Simulation summary

With PBE, we obtain for rock-salt TiN [Fm-3m] a cell volume V of 76.65 Å³ and a number of atoms in the cell of 8.
With r2SCAN, we obtain for CaWO3 [Pm-3m, #221] a cell volume V of 61.62 Å³ and a number of formula units Z of 1.
With PET-OMat-S (machine-learned potential), we obtain for InAl5P6 [R3, #146] a cell volume V (hexagonal axes) of 780.8 Å³ and a number of atoms in the cell of 36.
Calculations on Os3Sn7 [Im-3m, #229] with PBE yield a cell volume V (Z = 4) of 858.4 Å³.
Calculations on NaMgScTe3 [R3m, #160] with r²SCAN+rVV10 yield a cell volume V (hexagonal axes, 18 atoms) of 506.0 Å³ and a volume per atom of 28.11 Å³.
Calculations on BaMg4Y [P-6m2] with PBEsol yield a cell volume V of 342.1 Å³ and a number of formula units Z of 2.
Calculations on KSiBO4 [P312] with r2SCAN yield a cell volume V of 163.4 Å³, a number of atoms in the cell of 14 and a volume per atom of 11.67 Å³.
With r²SCAN+rVV10, we obtain for AgCd2GaSe2S2 [Cm, #8] a cell volume V of 394.2 Å³, a number of formula units Z of 2 and a volume per atom of 24.64 Å³.
With r2SCAN, we obtain for ZrNbTiN3 [P6322, #182] a cell volume V of 133.3 Å³, a number of formula units Z of 2 and a volume per atom of 11.11 Å³.
With r2SCAN, we obtain for Na2SrNpF8 [I-4m2, #119] a cell volume V (Z = 2) of 343.7 Å³.
With PET-MAD-S 1.6+D3(BJ) (machine-learned potential), we obtain for HfSnS4 [P2/m, #10] a cell volume V (6 atoms) of 136.3 Å³.
Calculations on Sn4Hg2Se2STe3 [Pm] with PET-MAD-S 1.6 (machine-learned potential) yield a cell volume V of 371.7 Å³, a number of formula units Z of 1 and a volume per atom of 30.97 Å³.
Calculations on Ta [Im-3m, #229] with PBEsol yield a cell volume V of 35.42 Å³ and a number of atoms in the cell of 2.
Calculations on Cs2KCuF6 [Fm-3m, #225] with r2SCAN yield a cell volume V of 716.0 Å³ and a number of formula units Z of 4.
Calculations on ZrNb [Fd-3m] with HSE06 yield a cell volume V of 322.8 Å³, a number of formula units Z of 8 and a volume per atom of 20.17 Å³.
Calculations on Mo4ReS9Te [Cm, #8] with rVV10 yield a cell volume V of 582.8 Å³ and a number of atoms in the cell of 30.
Calculations on HfNbN2 [P-6m2] with PBEsol yield a cell volume V (Z = 1) of 43.60 Å³.
Calculations on Zn2GeO4 [I-42m, #121] with OFR2 yield a cell volume V (14 atoms) of 182.5 Å³ and a volume per atom of 13.04 Å³.
Calculations on YPtAuAg [F222, #22] with MACE-MPA-0 (machine-learned potential) (remark: doubtful: it relaxed to a cell whose proportions differ from the given one's by over 8%) yield a cell volume V of 311.5 Å³, a number of atoms in the cell of 16 and a volume per atom of 19.47 Å³.
Calculations on AgMnCl3 [P6322] with r²SCAN+rVV10 yield a cell volume V of 226.3 Å³ and a number of formula units Z of 2.
Calculations on 1T-HfSe2 [P-3m1, #164] with MACE-MPA-0+D3(BJ) (machine-learned potential) yield a cell volume V of 71.74 Å³ and a number of atoms in the cell of 3.
Calculations on NbMo [R-3m, #166] with MACE-MPA-0 (machine-learned potential) yield a cell volume V (hexagonal axes, Z = 3) of 103.5 Å³.
With HSE06, we obtain for RuGaCl6 [R-3, #148] a cell volume V (hexagonal axes) of 503.9 Å³ and a number of formula units Z of 3.
Calculations on Dy18MnFe2Bi6 [Amm2, #38] with PBE yield a cell volume V of 1522 Å³ and a number of formula units Z of 2.